First-principles data

1. CeLaSi₃ in Cmcm: r²SCAN avg. Bader charge (La) 1.38 e, avg. Bader charge (Ce) 1.23 e, avg. Bader charge (Si) -0.87 e
2. otavite (CdCO3) in R-3c, on the r2SCAN structure: AFQMC, under hydrostatic pressure (remark: in a supercell of 10 atoms, carried to the infinite crystal by the RPA) compression modulus 106 GPa [experiment: bulk modulus 97 GPa]
3. RhAg₂TlF₈ in P2/m: r²SCAN dNN(Rh–F) 1.97 angstrom, dNN(Tl–F) 2.11 angstrom, dNN(Ag–F) 2.35 angstrom
4. Ru₅CoMn₆ in Immm: r²SCAN Vzz(Co) 0.69 ×10²¹ V/m², EFG asymmetry parameter η at the Co site 0.81, size of the Co NMR quadrupolar coupling CQ 6.96 MHz, max. NQR freq. (Co) 1.39 MHz